Simulation summary

Calculations on CuFeAlO4 (space group P4122) with r2SCAN+U yield a nearest neighbours (Al–O) of 1.90 Å, a nearest neighbours (Cu–O) of 1.94 Å and a nearest neighbours (Fe–O) of 2.01 Å. With r2SCAN+rVV10, we obtain for FrTlS (space group Pnma) a nearest neighbours (Tl–S) of 2.84 Å and a nearest neighbours (Fr–S) of 3.57 Å. With r2SCAN+rVV10, we obtain for La6 Pt1 S5 (space group C2/m) a nearest neighbours (La–S) of 2.93 Å and a nearest neighbours (La–Pt) of 2.96 Å. With r2SCAN, we obtain for Ni2 Sc5 (space group Ibam) a nearest neighbours (Sc–Ni) of 2.46 Å. With r2SCAN+rVV10, we obtain for RbMgInBi2 (space group I-4m2) a nearest neighbours (In–Bi) of 2.99 Å, a nearest neighbours (Mg–Bi) of 2.99 Å and a nearest neighbours (Rb–Bi) of 3.89 Å. Calculations on Ba2 Pt3 Zn1 (space group Pmm2) with r2SCAN yield a nearest neighbours (Pt–Zn) of 2.50 Å, a nearest neighbours (Pt–Pt) of 2.60 Å and a nearest neighbours (Ba–Pt) of 3.37 Å. Calculations on La2IrGa2 (space group C2/m) with r2SCAN yield a nearest neighbours (Ir–Ga) of 2.56 Å and a nearest neighbours (La–Ir) of 3.05 Å. Calculations on Au1 Bi1 C1 Sc4 (space group Cmcm) with r2SCAN yield a nearest neighbours (Sc–C) of 2.23 Å, a nearest neighbours (Sc–Au) of 2.81 Å and a nearest neighbours (Sc–Bi) of 2.92 Å. With r2SCAN+rVV10, we obtain for C<sub>6</sub>H<sub>8</sub>N<sub>2</sub>O<sub>3</sub> (space group P-1) a nearest neighbours (H–N) of 1.01 Å, a nearest neighbours (C–H) of 1.08 Å, a nearest neighbours (C–O) of 1.22 Å, a nearest neighbours (C–N) of 1.32 Å and a nearest neighbours (C–C) of 1.36 Å. With r2SCAN+rVV10, we obtain for Au1 S2 Se3 Sn6 (space group C2/m) a nearest neighbours (Au–Sn) of 2.80 Å, a nearest neighbours (Sn–S) of 2.86 Å and a nearest neighbours (Sn–Se) of 2.94 Å. With r2SCAN+rVV10, we obtain for C<sub>4</sub>H<sub>5</sub>N (space group Pnma) a nearest neighbours (H–N) of 1.01 Å and a nearest neighbours (C–H) of 1.08 Å. With r2SCAN, we obtain for Cu4 Er3 Si4 (space group Immm) a nearest neighbours (Si–Si) of 2.40 Å, a nearest neighbours (Cu–Si) of 2.43 Å, a nearest neighbours (Er–Si) of 2.89 Å and a nearest neighbours (Er–Cu) of 2.91 Å. Calculations on Ca3 Rh1 Sn3 (space group C2/m) with r2SCAN yield a nearest neighbours (Rh–Sn) of 2.64 Å, a nearest neighbours (Sn–Sn) of 2.89 Å, a nearest neighbours (Ca–Sn) of 3.20 Å and a nearest neighbours (Ca–Rh) of 3.22 Å. Calculations on Ba2 Co1 O6 Rh1 (space group I4/mmm) with r2SCAN+U yield a nearest neighbours (Co–O) of 1.90 Å, a nearest neighbours (Rh–O) of 1.96 Å and a nearest neighbours (Ba–O) of 2.81 Å. With r2SCAN+rVV10, we obtain for Ba1 Cl4 H2 (space group Fddd) a nearest neighbours (H–Cl) of 1.55 Å and a nearest neighbours (Ba–Cl) of 3.13 Å. Calculations on Al1 La5 Pd2 (space group I4/mcm) with r2SCAN yield a nearest neighbours (Pd–Pd) of 3.01 Å, a nearest neighbours (La–Pd) of 3.12 Å and a nearest neighbours (La–Al) of 3.41 Å. Calculations on Ga2 Pd1 Rh1 (space group P4/mmm) with r2SCAN yield a nearest neighbours (Rh–Ga) of 2.61 Å and a nearest neighbours (Pd–Ga) of 2.69 Å. With r2SCAN, we obtain for Ba2 Fe3 La1 O9 (space group P-3m1) a nearest neighbours (Fe–O) of 1.92 Å, a nearest neighbours (La–O) of 2.69 Å and a nearest neighbours (Ba–O) of 2.78 Å. With r2SCAN, we obtain for AuPuO5 (space group P-1) a nearest neighbours (Au–O) of 1.96 Å and a nearest neighbours (Pu–O) of 1.96 Å. Calculations on Mo1 Na2 O8 P1 Y1 (space group Ibca) with r2SCAN yield a nearest neighbours (P–O) of 1.53 Å, a nearest neighbours (Mo–O) of 1.76 Å, a nearest neighbours (Na–O) of 2.27 Å and a nearest neighbours (Y–O) of 2.28 Å. With r2SCAN+rVV10, we obtain for Cl6 K1 Mg1 Ru1 (space group P312) a nearest neighbours (Ru–Cl) of 2.37 Å, a nearest neighbours (Mg–Cl) of 2.49 Å and a nearest neighbours (K–Cl) of 3.08 Å. With r2SCAN, we obtain for Cu1 P1 Zr2 (space group P2<sub>1</sub>/m) a nearest neighbours (Cu–P) of 2.34 Å and a nearest neighbours (Zr–P) of 2.70 Å. With r2SCAN+U, we obtain for Ca1 F6 Ni1 Zn1 (space group P4<sub>2</sub>nm) a nearest neighbours (Ni–F) of 2.02 Å, a nearest neighbours (Zn–F) of 2.03 Å and a nearest neighbours (Ca–F) of 2.21 Å. With r2SCAN, we obtain for Au2 Hf2 Zn15 (space group R-3m) a nearest neighbours (Zn–Zn) of 2.44 Å, a nearest neighbours (Au–Zn) of 2.62 Å and a nearest neighbours (Hf–Au) of 2.94 Å. Calculations on SrAg2Ga2 (space group P4/nmm) with r2SCAN yield a nearest neighbours (Ag–Ga) of 2.62 Å and a nearest neighbours (Sr–Ag) of 3.42 Å. Calculations on GaH2Br5 (space group P1) with r2SCAN+rVV10 yield a nearest neighbours (H–Br) of 1.44 Å and a nearest neighbours (Ga–Br) of 2.27 Å. Calculations on Ba1 Ge3 O9 Sr2 (space group P-1) with r2SCAN yield a nearest neighbours (Ge–O) of 1.71 Å, a nearest neighbours (Sr–O) of 2.46 Å and a nearest neighbours (Ba–O) of 2.59 Å. With r2SCAN, we obtain for Ag1 Bi2 F1 S3 (space group P2<sub>1</sub>/m) a nearest neighbours (Bi–F) of 2.46 Å, a nearest neighbours (Bi–S) of 2.59 Å and a nearest neighbours (Ag–S) of 2.72 Å. With r2SCAN, we obtain for Ba1 Cu1 N1 (space group P4<sub>2</sub>/mmc) a nearest neighbours (Cu–N) of 1.89 Å and a nearest neighbours (Ba–N) of 2.79 Å. Calculations on Ca2 Cs3 I9 Pb1 (space group P-3m1) with r2SCAN+rVV10 yield a nearest neighbours (Ca–I) of 3.05 Å, a nearest neighbours (Pb–I) of 3.14 Å and a nearest neighbours (Cs–I) of 4.35 Å. With r2SCAN, we obtain for orthorhombic copper zinc silicon sulfide a nearest neighbours (Si–S) of 2.14 Å, a nearest neighbours (Cu–S) of 2.27 Å and a nearest neighbours (Zn–S) of 2.32 Å. Calculations on Ag1 Ir5 La8 (space group I-4) with r2SCAN yield a nearest neighbours (La–Ir) of 2.81 Å and a nearest neighbours (La–Ag) of 3.06 Å.